First-principles data

Q: What does r2SCAN+U+rVV10 give for Li4Mn3Cl10 (space group C2/m)?
A: The cell volume V is 680.3 Å³ and the number of atoms in the cell is 34.

Task: estimate the SCAN result for hexagonal NbRuGe (space group P-6m2).
Answer: cell volume V (3 atoms) 45.70 Å³

Task: estimate the PET-MAD-S 1.6+D3(BJ) (machine-learned potential) result for alpha-gallium(III) oxide.
Answer: cell volume V (hexagonal axes, Z = 6) 287.6 Å³

Task: estimate the DFT (PBEsol) result for A15 V3Rh.
Answer: cell volume V 105.0 Å³ and number of atoms in the cell 8

Q: What does HSE06 hybrid DFT give for trigonal SrRuFeO6 (space group P-31c)?
A: The cell volume V (18 atoms) is 234.4 Å³.

Task: estimate the MACE-MPA-0 (machine-learned potential) result for trigonal Ta2Ti2CN3 (space group P3m1).
Answer: cell volume V 84.59 Å³, number of formula units Z 1 and volume per atom 10.57 Å³

Task: estimate the rVV10 result for orthorhombic aluminium oxychloride (space group Pmmn).
Answer: cell volume V (Z = 2) 90.53 Å³ and volume per atom 15.09 Å³

Task: estimate the DFT (PBEsol) result for tetragonal CdPd5Zn2 (space group P4_2/mmc).
Answer: cell volume V 235.3 Å³, number of atoms in the cell 16 and volume per atom 14.70 Å³

Q: What does DFT (PBE) give for tetragonal ordered TiGe0.5Si0.5 (space group P4/mmm)?
A: The cell volume V (4 atoms) is 61.04 Å³.

Q: What does PBE+D3(BJ) give for HfZrS3Se (space group P3m1)?
A: The cell volume V is 133.8 Å³, the number of atoms in the cell is 6 and the volume per atom is 22.30 Å³.

Task: estimate the r2SCAN meta-GGA result for zinc-blende silver iodide.
Answer: cell volume V (8 atoms) 284.4 Å³

Q: What does DFT-LDA give for rhombohedral Sc2Bi2Te3 (space group R-3m)?
A: The cell volume V (hexagonal axes, Z = 3) is 620.1 Å³ and the volume per atom is 29.53 Å³.

Task: estimate the DFT (PBEsol) result for tetragonal RhCo3Zn4 (space group P4/mmm).
Answer: cell volume V (Z = 1) 95.05 Å³

Q: What does r2SCAN meta-GGA give for orthorhombic SrCaNi2Zn2 (space group Pmc2_1)?
A: The cell volume V is 232.8 Å³ and the number of formula units Z is 2.

Q: What does r2SCAN meta-GGA give for trigonal LiBaThZnSi2 (space group P3m1)?
A: The cell volume V is 145.4 Å³ and the number of formula units Z is 1.

Task: estimate the PET-OMAD-S (machine-learned potential) result for GaBAs2 (space group P-4m2).
Answer: cell volume V 71.22 Å³ and number of formula units Z 1

Task: estimate the r2SCAN+rVV10 result for Nb5Se8 (space group C2/m).
Answer: cell volume V 540.5 Å³ and number of atoms in the cell 26

Task: estimate the r2SCAN meta-GGA result for VMo3Ga2C2 (space group P3m1).
Answer: cell volume V 102.8 Å³ and number of formula units Z 1

Q: What does DFT (PBEsol) give for cubic Hg3PO4Cl (space group P2_13)?
A: The cell volume V (36 atoms) is 580.2 Å³.

Q: What does r2SCAN meta-GGA give for YMg3P3 (space group P63/mmc)?
A: The cell volume V (Z = 2) is 310.4 Å³.

Q: What does AM05 give for rhombohedral SrPd4O8 (space group R-3m)?
A: The cell volume V (hexagonal axes, Z = 3) is 583.2 Å³.

Q: What does CHGNet 0.3.0 (machine-learned potential) give for tetragonal Co2PdPtCu4 (space group P4mm)?
A: The cell volume V is 101.2 Å³ and the number of formula units Z is 1.

Task: estimate the r2SCAN meta-GGA result for monoclinic potassium disilicate (space group Cm).
Answer: cell volume V 272.3 Å³ and number of formula units Z 2

Task: estimate the r2SCAN meta-GGA result for monoclinic La4OsRhFe2Si8 (space group Cm).
Answer: cell volume V (32 atoms) 595.3 Å³

Task: estimate the DFT (PBE) result for hexagonal TbHf2B6 (space group P6/mmm).
Answer: cell volume V (Z = 1) 96.12 Å³

Task: estimate the rev-vdW-DF2 result for tetragonal ScTa2Al4 (space group I4/mmm).
Answer: cell volume V 248.6 Å³ and number of formula units Z 2

Task: estimate the r2SCAN meta-GGA result for hexagonal Zr2InSi (space group P6_3/mmc).
Answer: cell volume V 179.2 Å³, number of atoms in the cell 8 and volume per atom 22.40 Å³

Task: estimate the r2SCAN meta-GGA result for monoclinic GeHfO3 (space group P2_1/m).
Answer: cell volume V 135.1 Å³ and number of atoms in the cell 10

Q: What does MACE-MPA-0 (machine-learned potential) give for orthorhombic Zr4Si4Te2SeS (space group Ama2) (remark: doubtful: it relaxed to a cell whose proportions differ from the given one's by over 8%)?
A: The cell volume V is 1001 Å³, the number of formula units Z is 4 and the volume per atom is 20.85 Å³.

Task: estimate the DFT (PBEsol) result for rhombohedral NaLaSe2 (space group R-3m).
Answer: cell volume V (hexagonal axes) 332.1 Å³, number of atoms in the cell 12 and volume per atom 27.68 Å³

Q: What does WC give for ScAlN2 (space group P3m1)?
A: The cell volume V (4 atoms) is 49.30 Å³.

Task: estimate the r2SCAN meta-GGA result for monoclinic Tl2Hg3Te4 (space group C2/c).
Answer: cell volume V (Z = 4) 1225 Å³